Computed values

HSE06 run on W substituting for Ti at the TiSi(101)/Si(001) interface, 1.69 x 10^14 cm^-2 (remark: an idealized interface; the same calculation in r2SCAN failed its lab check) finished: electron SBH = 0.50 eV, p-type Schottky barrier height = 0.66 eV
r2SCAN run on interfacial O interstitial, WSi2(110) on Si(111), 1.95 x 10^14 cm^-2 (remark: another sort of site lies lower; an idealized interface; this method failed its lab check) finished: electron SBH = 0.08 eV, p-type Schottky barrier height = 0.70 eV
r²SCAN+rVV10 with HSE06 band edges run on trigonal Sc2C (0001)/trigonal Ba5Ta4O15 (0001) (remark: this method failed a lab check: a barrier's change between two metals on one substrate) finished: Schottky barrier Φ_n = 0.50 eV, Schottky barrier Φ_p = 3.85 eV
r²SCAN+rVV10 with HSE06 band edges run on KCl (001) covered by CuAu (101) finished: Schottky barrier Φ_n = 2.88 eV
r²SCAN+rVV10 with HSE06 band edges run on hexagonal WN (10-12)/hexagonal YInO3 (10-10) (remark: this method failed a lab check: a barrier's change between two metals on one substrate) finished: Schottky barrier Φ_n = 0.07 eV, Schottky barrier Φ_p = 3.51 eV
r²SCAN with HSE06 band edges run on TiSb2 on Ge(110) (remark: this method failed its lab check) finished: Schottky barrier Φ_n = 0.52 eV, Schottky barrier Φ_p = 0.13 eV
r²SCAN with HSE06 band edges run on BeCo deposited on AlGaN2 (0001) (remark: this method failed its lab check) finished: Schottky barrier Φ_n = 1.83 eV, Schottky barrier Φ_p = 2.36 eV
r²SCAN with HSE06 band edges run on VSi2 deposited on AlSb (001) (remark: this method failed a lab check: a barrier's change between two contacts on one III–V crystal; this method failed a lab check: a barrier's change between two nitrides or other such compounds on Si or Ge) finished: Schottky barrier Φ_n = 1.10 eV, Schottky barrier Φ_p = 0.473 eV
r²SCAN+rVV10 with HSE06 band edges run on CeO2 (110) covered by Al (111) finished: Schottky barrier Φ_n = 0.60 eV [expt.: Al on CeO2: Schottky barrier for electrons 0.62 eV (film, from 400-500 K data, MOS capacitor on p-Si, Schottky emission J-E)]
r²SCAN+rVV10 with HSE06 band edges run on monolayer GaTe on Au(111) (remark: this method failed a lab check: a barrier's change between two contacts, against spectra) finished: Schottky barrier Φ_n = 0.644 eV, Schottky barrier Φ_p = 1.48 eV
r²SCAN+rVV10 with HSE06 band edges run on hexagonal NbN (10-10)/monoclinic As2Se3 (010) (remark: this method failed a lab check: a barrier's change between two metals on one substrate) finished: Schottky barrier Φ_n = 1.39 eV, Schottky barrier Φ_p = 0.58 eV
r²SCAN+rVV10 with HSE06 band edges run on hexagonal NbSe2 (0001)/tetragonal BaTiO3 (100) (remark: this method failed a lab check: a barrier's change between two metals on one substrate) finished: Schottky barrier Φ_n = 2.65 eV, Schottky barrier Φ_p = 0.635 eV
r²SCAN with hybrid band edges run on amorphous HfO2 on monolayer MoSe2 (remark: a learned potential made the glass; this method failed its lab check) finished: conduction band offset (CBO, barrier for electrons) = 1.911 eV, valence band offset (VBO, barrier for holes) = 2.522 eV
r²SCAN+rVV10 with HSE06 band edges run on Pm-3m TmIn3(100) on Fm-3m RbH(100) (remark: this method failed a lab check: a barrier's change between two metals on one substrate; 4f levels left out) finished: Schottky barrier Φ_n = 0.199 eV, Schottky barrier Φ_p = 3.70 eV
r²SCAN with HSE06 band edges run on Na on Ge(001) (remark: this method failed a lab check: a barrier's change between two contacts on one III–V crystal; this method failed a lab check: a barrier's change between two nitrides or other such compounds on Si or Ge) finished: Schottky barrier Φ_n = 0.477 eV, Schottky barrier Φ_p = 0.175 eV
r²SCAN+rVV10 with HSE06 band edges run on ZrNCl monolayer supported on W (110) (remark: this method failed a lab check: a barrier's change between two contacts, against spectra) finished: Schottky barrier Φ_n = 0.094 eV, Schottky barrier Φ_p = 2.787 eV